compound & symmetry & method & result \\
\hline
IrPSe & Pca21 & r2SCAN & highest phonon frequency ω_max 461 cm⁻¹; highest zone-centre LO frequency 461 cm⁻¹; first moment of the normalized phonon density of states 254 cm⁻¹; Debye temperature θ_D from the average phonon frequency 487 K; max. phononic bandgap width 117 cm⁻¹; zero-point energy 47.2 meV per atom \\
Na6WP4 & P63mc & r2SCAN & highest phonon frequency ω_max 435 cm⁻¹; first moment of the normalized phonon density of states 186 cm⁻¹; Debye temperature θ_D from the average phonon frequency 356 K; max. phononic bandgap width 136 cm⁻¹; zero-point energy 34.5 meV per atom; heat capacity per unit mass at constant volume and 298 K 0.569 kJ/(kg K) \\